Computed values

Q: What does r2SCAN+rVV10 give for monoclinic C8H16O5Sn [C2/c]?
A: The modulus of rigidity is 8.3 GPa, the E-modulus is 22.0 GPa, the Poisson's coefficient ν is 0.33, the volumetric mass density is 1.93 g/cc, the bulk modulus under hydrostatic loading is 18.0 GPa and the A^U is 7.1.

Task: estimate the r2SCAN+rVV10 result for monoclinic MnSn5Se6 [C2/m].
Answer: distance between the nearest manganese and selenium atoms 2.74 Å and distance between the nearest tin and selenium atoms 2.88 Å

Task: estimate the DFT (r2SCAN) result for Ag2Sc2HfS6 [P-31m].
Answer: electron DOS mass mde 1.5 m0, CB effective density of states at 300 K 4.8e+19 cm⁻³, energy separation to the next conduction band 0.28 eV, valence-band hole effective mass 0.58 m0, valence band DOS mass 2.4 m0 and hole effective density of states (Nv) at 300 K 9.3e+19 cm⁻³

Q: What does DFT (r2SCAN) give for Rh2AgSn2 [P4/mbm]?
A: The distance between the nearest rhodium and tin atoms is 2.66 Å and the distance between the nearest rhodium and silver atoms is 2.92 Å.